Computed values

r2SCAN predicts that ordered TaMnIrGa₀.₅Al₀.₅ (space group P-4m2, no. 115) has a unit cell volume of 112.5 Å³ and a number of atoms in the cell of 8. PBE predicts that ScInGa₂O₆ (space group R3, no. 146) has a unit cell volume (hexagonal axes) of 336.5 Å³ and a number of formula units Z of 3. r2SCAN predicts that KSiB₂ (space group I4/mmm, no. 139) has a conventional cell volume (Z = 4) of 291.4 Å³. r²SCAN+rVV10 predicts that TlInS₂ (space group P2₁2₁2₁, no. 19) has a volume of the conventional unit cell (Z = 4) of 432.8 Å³ and a volume per atom of 27.05 Å³. r2SCAN predicts that B2 MgSc (space group Pm-3m) has a volume of the conventional unit cell (2 atoms) of 46.70 Å³. PBEsol gives Al₂Ti₂O₇ (space group C2/c, no. 15) a cell volume V (Z = 4) of 518.7 Å³ and a volume per atom of 11.79 Å³. r2SCAN predicts that ordered RuGe₀.₄Si₀.₆ (space group P4/mmm, no. 123) has a unit cell volume of 128.8 Å³, a number of atoms in the cell of 10 and a volume per atom of 12.88 Å³. r2SCAN predicts that TlCo3S5 (space group C2/m) has a cell volume V (Z = 4) of 603.7 Å³. r2SCAN gives ScTe (space group P6₃/mmc, no. 194) a cell volume V of 203.2 Å³ and a number of formula units Z of 4. HSE06 predicts that CsSrBi (space group P4/nmm, no. 129) has a cell volume V of 304.3 Å³, a number of formula units Z of 2 and a volume per atom of 50.71 Å³. GFN1-xTB (tight binding) predicts that Bi₄Te₄SeS (space group P2/m, no. 10) (remark: doubtful: it relaxed to a cell whose proportions differ from the given one's by over 8%) has a unit cell volume of 278.0 Å³, a number of formula units Z of 1 and a volume per atom of 27.80 Å³. r2SCAN gives B2 NiO (remark: not the ground state) a unit cell volume of 17.35 Å³ and a number of atoms in the cell of 2. r2SCAN gives YPtAlGe (space group Cmcm, no. 63) a unit cell volume of 309.5 Å³, a number of atoms in the cell of 16 and a volume per atom of 19.34 Å³. rigid-ion Morse (force field) predicts that BaSr₅Ti₄O₁₄ (space group Cmmm, no. 65) has a unit cell volume of 638.9 Å³ and a number of formula units Z of 2. r2SCAN gives Ti₅Zn (space group P-62m, no. 189) a cell volume of 99.72 Å³ and a number of formula units Z of 1. PBEsol gives Zn2SbTe (space group P-6m2) a unit cell volume (4 atoms) of 89.08 Å³. PBEsol gives Mg2SiO4 (space group I-42d) a unit cell volume (28 atoms) of 307.6 Å³. PET-OMat-S (machine-learned potential) predicts that orthorhombic PtGe has a volume of the unit cell (Z = 4) of 134.7 Å³ and a volume per atom of 16.83 Å³. HISS+SOC predicts that ordered PbZnS₀.₅Se₁.₅ (space group R3m, no. 160) has a unit cell volume (hexagonal axes) of 687.8 Å³ and a number of atoms in the cell of 24. GFN1-xTB (tight binding) predicts that ordered Si₀.₅Sn₀.₅ (space group P3m1, no. 156) has a volume of the conventional unit cell of 163.4 Å³, a number of atoms in the cell of 6 and a volume per atom of 27.23 Å³. r²SCAN+rVV10 predicts that YHfSnN₃ (space group Pnma, no. 62) has a cell volume of 382.6 Å³ and a number of atoms in the cell of 24. HSE06 gives ordered SrCuSi₀.₅Ge₀.₅ (space group P-6m2, no. 187) a conventional cell volume (6 atoms) of 140.5 Å³. r²SCAN+D3 gives Ba₂SmInSe₅ (space group Cmc2₁, no. 36) a volume of the unit cell (Z = 4) of 1085 Å³. HSE06 gives TlBa2TaO6 (space group Fm-3m) a unit cell volume (40 atoms) of 594.4 Å³. r²SCAN+rVV10 gives Na₃AuS₂ (space group R-3c, no. 167) a conventional cell volume (hexagonal axes, 36 atoms) of 817.2 Å³ and a volume per atom of 22.70 Å³. r²SCAN+rVV10 predicts that NaRbAu2 (space group Fm-3m) has a conventional cell volume (16 atoms) of 441.9 Å³. PET-OMat-S (machine-learned potential) predicts that high-temperature hexagonal CsCuCl₃ has a cell volume V (Z = 2) of 279.5 Å³. PBEsol predicts that CoCuAl₂ (space group P4/mmm, no. 123) has a volume of the unit cell of 48.22 Å³ and a number of atoms in the cell of 4. MACE-MPA-0 (machine-learned potential) gives Ba₃SrNb₂O₉ (space group P-3m1, no. 164) a cell volume V of 246.4 Å³ and a number of formula units Z of 1. HSE06 predicts that LaSc₃N₂O₃ (space group Cm, no. 8) has a cell volume V (18 atoms) of 254.2 Å³. r²SCAN+rVV10 predicts that Y6BiAs2Se3 (space group C2/m) has a volume of the unit cell of 604.8 Å³ and a number of formula units Z of 2. r2SCAN gives KNaO (space group P4/nmm, no. 129) a conventional cell volume (6 atoms) of 97.14 Å³ and a volume per atom of 16.19 Å³.